DFT results

r²SCAN run on orthorhombic Ta3S2 (Aem2, #39) finished: interband contribution to ε2 at 3 eV = 15, interband contribution to ε2 at 5 eV = 11
r²SCAN+U run on CoTi2O2(PO4)2 (P21/c) (remark: the magnetic order is undecided) finished: magnetic moment per atom = 0.20 μB per atom